K2CuH3 [Cmce] by DFT-r2SCAN -> formation energy -0.22 eV/atom
Zr3NiIr2InGa2 [Amm2] by DFT-r2SCAN -> formation energy -0.81 eV/atom